Simulation summary

Crystal, Space group, Theory, Result
BaLaCuSe₂S, Cmcm, r2SCAN+rVV10, me* along a 0.39 m0; electron effective mass along the b axis 0.68 m0; effective mass of electrons along the crystallographic c axis 0.94 m0
Sr2MnAs2, Ibam, r2SCAN+rVV10, effective mass of electrons along the crystallographic c axis 0.31 m0; electron effective mass along the b axis 0.56 m0; me* along a 1.3 m0